Computed values

- cubic NbTiMo2 in Fm-3m, cubic: DFT (LDA) mean atomic volume 15.4 Å³/atom
- monoclinic Sc3ZrP4 in C2/m, monoclinic: DFT (r2SCAN) mean atomic volume 18.6 Å³/atom